Calculations on P-3m1 SrZn<sub>2</sub>As<sub>2</sub>(10-11) covered by P6<sub>3</sub>mc BeO(10-10) with r²SCAN+rVV10 yield a work of separation of 0.597 J/m², a shortest distance across of 2.18 Å and an interface dipole of -0.235 eV. With r²SCAN+rVV10, we obtain for P-4m2 AlGaAs2(001) [zincblende (100)] on P21/m HfSe3(101), fit 2 a work of separation of 0.335 J/m², a shortest distance across of 2.53 Å and an interface dipole of 0.161 eV. Calculations on P-6m2 MoP(10-10) covered by Fm-3m GdSb(100) with r²SCAN+rVV10 yield a work of separation of 1.53 J/m², a shortest distance across of 3.08 Å and a contact potential of -1.32 eV. With r²SCAN+rVV10, we obtain for P41212 MgAs4(100) on F-43m AlSb(110) a work of separation of 0.48 J/m², a shortest distance across of 2.47 Å and an interface dipole of -0.22 eV. With r²SCAN+rVV10, we obtain for Fm-3m Cu(111) on R-3m KTbS2(10-14), fit 3 (remark: this method failed a lab check: work of separation) a work of separation of 0.884 J/m². With r²SCAN+rVV10, we obtain for P6/mmm AlB2(10-11) on P-421m AgYTe2(101) (remark: this method failed a lab check: work of separation) a work of separation of 0.749 J/m². Calculations on Pm-3m RbAu(110) on F-43m InP(100), fit 2 with r²SCAN+rVV10 yield a work of separation of 0.896 J/m², a shortest distance across of 2.70 Å and an interface dipole of -2.17 eV. Calculations on Cmcm CaPtO<sub>3</sub>(110) covered by P4/nmm Ba<sub>2</sub>OTe(001) with r²SCAN+rVV10 yield a work of separation of 0.92 J/m², a shortest distance across of 2.63 Å and an interface dipole of -0.91 eV. With r²SCAN+rVV10, we obtain for Pnma YAlO<sub>3</sub>(001) covered by I4/mmm XeF<sub>2</sub>(110) a work of separation of 0.54 J/m², a shortest distance across of 2.35 Å and an interface dipole of -0.72 eV. Calculations on I41/amd Sn(110) on Pnma GeSe(100) with r²SCAN+rVV10 (remark: this method failed a lab check: work of separation) yield a work of separation of 0.47 J/m². With r²SCAN+rVV10, we obtain for P-3m1 Ge<sub>2</sub>Sb<sub>2</sub>Te<sub>5</sub>(0001) covered by R-3m PtCoO<sub>2</sub>(0001), coincidence cell 2 (remark: this method failed a lab check: work of separation) a work of separation of 2.66 J/m². Calculations on F-43m BeSe(110) covered by P4<sub>2</sub>/nmc ZrO<sub>2</sub>(100) with r²SCAN+rVV10 yield a work of separation of 1.74 J/m², a shortest distance across of 1.59 Å and an interface dipole of -2.56 eV. With r²SCAN+rVV10, we obtain for Ca(111) on Mo2C(111) (ζ-Fe2N structure) a work of separation of 2.33 J/m², a work of adhesion (at most twice the metal's surface energy) of 1.12 J/m², a contact angle of 0 degrees and a spacing of 1.64 Å. Calculations on Fd-3m LuRh<sub>2</sub>(110) covered by I4<sub>1</sub>/amd Sn(101) with r²SCAN+rVV10 yield a work of separation of 3.10 J/m², a shortest distance across of 2.63 Å and a contact potential of 0.0151 eV. Calculations on Rh(111) in contact with fluorite-type PbF<sub>2</sub>(111) with r²SCAN+rVV10 (remark: this method failed a lab check: a work of adhesion's change between two substrates) yield a work of separation of 0.890 J/m², a work of adhesion (at most twice the metal's surface energy) of 0.886 J/m² and a contact angle of 132 degrees. Calculations on I4<sub>1</sub>/a BaWO<sub>4</sub>(001) covered by P4/nmm LaOBr(001) with r²SCAN+rVV10 yield a work of separation of 0.42 J/m², a shortest distance across of 3.08 Å and an interface dipole of 0.24 eV. Calculations on P-4m2 InGaAs<sub>2</sub>(100) [zincblende (110)] covered by P6<sub>3</sub>/mmc Tm(0001) with r²SCAN+rVV10 (remark: this method failed a lab check: work of separation) yield a work of separation of 2.36 J/m². With r²SCAN+rVV10, we obtain for Fm-3m KCl(100) covered by Fm-3m NdSb(100) (remark: this method failed a lab check: work of separation) a work of separation of 0.608 J/m². With r²SCAN+rVV10, we obtain for P2<sub>1</sub>/c TaON(11-1) covered by P4<sub>1</sub>2<sub>1</sub>2 Ti<sub>5</sub>Si<sub>4</sub>(100) (remark: this method failed a lab check: work of separation) a work of separation of 2.69 J/m². With r²SCAN+rVV10, we obtain for P4<sub>2</sub>/mnm SnO<sub>2</sub>(100) covered by P-3m1 ZrTe<sub>2</sub>(0001), coincidence cell 2 (remark: this method failed a lab check: work of separation) a work of separation of 0.306 J/m². Calculations on P21/c Pd7Se2(001) on P63mc ZnO(11-20) with r²SCAN+rVV10 (remark: this method failed a lab check: work of separation) yield a work of separation of 1.25 J/m². With r²SCAN+rVV10, we obtain for Pm-3m TiRe(110) covered by I4<sub>1</sub>/amd Sn(100) a work of separation of 3.23 J/m², a shortest distance across of 2.77 Å and a contact potential of -0.740 eV. With r²SCAN+rVV10, we obtain for Fm-3m Cs<sub>2</sub>SnCl<sub>6</sub>(110) covered by P2<sub>1</sub>/m HfSe<sub>3</sub>(001) a work of separation of 0.184 J/m², a shortest distance across of 3.48 Å and an interface dipole of -0.0333 eV. With r²SCAN+rVV10, we obtain for Fm-3m Pb(110) on I4/mcm Zr2Si(211) a work of separation of 1.93 J/m², a shortest distance across of 2.83 Å and a contact potential of -0.162 eV. With r²SCAN+rVV10, we obtain for Cu(001) in contact with TiO2-terminated cubic perovskite-type SrTiO<sub>3</sub>(001) (remark: this method failed a lab check: a work of adhesion's change between two substrates) a work of separation of 1.26 J/m², a work of adhesion (at most twice the metal's surface energy) of 1.26 J/m² and a contact angle of 112 degrees. With r²SCAN+rVV10, we obtain for Pnma YCuS2(101) on Fd-3m MgSc2S4(100) a work of separation of 1.05 J/m², a shortest distance across of 2.18 Å and an interface dipole of -0.623 eV. With r²SCAN+rVV10, we obtain for P2<sub>1</sub>/c Ag<sub>2</sub>SiS<sub>3</sub>(001) covered by C2/c LuNbO<sub>4</sub>(110) a work of separation of 0.78 J/m², a shortest distance across of 2.32 Å and an interface dipole of -1.13 eV. Calculations on Ccce AuSn<sub>4</sub>(010) covered by I4<sub>1</sub>/amd Mo<sub>2</sub>N(001) with r²SCAN+rVV10 yield a work of separation of 1.74 J/m², a shortest distance across of 2.81 Å and a contact potential of -0.563 eV. With r²SCAN+rVV10, we obtain for P4/mbm RbAlF<sub>4</sub>(100) covered by F-43m CdTe(100) a work of separation of 0.33 J/m², a shortest distance across of 2.42 Å and an interface dipole of 1.39 eV. With r²SCAN+rVV10, we obtain for P63/mmc WS2(0001) on Pna21 BeSiN2(100) a work of separation of 0.408 J/m², a shortest distance across of 2.98 Å and an interface dipole of -0.279 eV. With r²SCAN+rVV10, we obtain for P-4m2 HgCdTe<sub>2</sub>(001) [zincblende (100)] covered by F-43m BN(110) a work of separation of 0.26 J/m², a shortest distance across of 3.12 Å and an interface dipole of -0.14 eV. With r²SCAN+rVV10, we obtain for Fm-3m CaO(100) covered by F-43m BeS(110), coincidence cell 2 a work of separation of 1.00 J/m², a shortest distance across of 1.52 Å and an interface dipole of 3.55 eV.